Task: estimate the GGA-PBE result for Pb2CGe in R3m, no. 160.
Answer: conventional cell volume (hexagonal axes) 637.0 Å³, number of formula units Z 6 and volume per atom 26.54 Å³